Simulation summary

With r2SCAN+rVV10, we obtain for non-crystalline As–S (50 at.% As and 50 at.% S) (remark: a learned potential made the glass) a vibrational entropy at 300 K of 4.19 k_B per atom and a zero-point vibrational energy of 35.9 meV atom⁻¹.